Simulation summary

La4AgAl (space group P4/mmm), neutral aluminum-on-lanthanum antisite (AlLa) (next to 4 Ag, 1 Al and 9 La), 24-atom cell, from the pure elements
functional: HSE06
remark: doubtful: it includes the strain energy of another functional's geometry
formation enthalpy: -0.30 eV

Y2HfP3 (space group I4/mmm), neutral Y vacancy, 30-atom cell, from the pure elements
functional: r²SCAN
formation enthalpy: 4.94 eV

CoSb2O6 (space group P42/mnm), neutral Co vacancy, Co-rich
functional: r2SCAN+U
formation enthalpy: 5.43 eV

Co2Pt6Ni (space group Fmmm), neutral nickel-on-cobalt antisite (NiCo), 27-atom cell, from the pure elements
functional: PBEsol
formation enthalpy: 0.11 eV

TaNbRu4Co2 (space group Pmm2), neutral cobalt-on-tantalum antisite (CoTa), 32-atom cell, from the pure elements
functional: r²SCAN
formation enthalpy: 1.23 eV

Y3PO3 (space group P-1), neutral missing phosphorus atom (VP), 28-atom cell, from the pure elements
functional: PBEsol
formation enthalpy: 3.96 eV

Hg4SSe2Te (space group I-42m), neutral hydrogen interstitial (H_i), 32-atom cell, from the pure elements
functional: rev-vdW-DF2
formation enthalpy: 0.54 eV

HfSn2Pt2S10 (space group P3m1), neutral sulfur-on-platinum antisite (SPt) (site 2 of 2), 45-atom cell, from the pure elements
functional: vdW-DF3-opt2
formation enthalpy: 2.30 eV

GaAlAsSb (space group R3m), neutral antimony self-interstitial (Sb_i), 32-atom cell, from the pure elements
functional: r2SCAN+D3(BJ)
remark: doubtful
formation enthalpy: 3.55 eV

Tl2TcCl6 (space group Fm-3m), neutral Tc-on-Tl antisite, 36-atom cell, from the pure elements
functional: MACE-MPA-0 (machine-learned potential)
remark: doubtful: the cell's symmetry or starting geometry may have kept it from a lower structure
formation enthalpy: 5.60 eV

TiAl3 (space group I4/mmm), neutral missing aluminum atom (VAl), site 4e at 0 0 0.44, Al-rich
functional: r²SCAN
formation enthalpy: 1.98 eV

Ca2AgIn8 (space group P4/mmm), neutral Ag vacancy, 44-atom cell, from the pure elements
functional: vdW-DF3-opt1
remark: doubtful: it includes the strain energy of another functional's geometry
formation enthalpy: 0.37 eV